Simulation summary

With DFT-r2SCAN, we obtain for Th5Sc3 (space group P4/mmm) a formation energy of 0.05 eV per atom.

With r²SCAN+SOC, we obtain for GaAl2P2Sb (space group I-4m2) a formation energy of -0.44 eV per atom.

Calculations on Cs2Bi2O5 (space group P1) with DFT-PBEsol yield a formation energy of -1.26 eV per atom.

With DFT (LDA), we obtain for KNa2Au3SbAs (space group R3m) a formation energy of -0.38 eV per atom.

With DFT-r2SCAN, we obtain for CoOs3Si6 (space group P-4c2) a formation energy of -0.34 eV per atom.

Calculations on SrAg11Zn (space group C2/m) with DFT-r2SCAN yield a formation energy of -0.09 eV per atom.

Calculations on Fe10OF19 (space group Amm2) with r²SCAN+U yield a formation energy of -2.48 eV per atom.

Calculations on Hf3C (space group Immm) with MS1 yield a formation energy of -0.43 eV per atom.

With revTPSS, we obtain for Cs3Rb2CuSbP (space group R3m) (remark: doubtful: it includes the strain energy of another functional's geometry) a formation energy of -0.28 eV per atom.

With DFT-HSE06, we obtain for Ta4RhIn (space group I422) a formation energy of 0.04 eV per atom.

With r²SCAN+D3(BJ), we obtain for SrAuBi (space group I41md) a formation energy of -0.75 eV per atom.

Calculations on CdHgZn4Se2Te4 (space group C222) (2 + 2 superlattice) with DFT-PBEsol yield a formation energy of -0.29 eV per atom.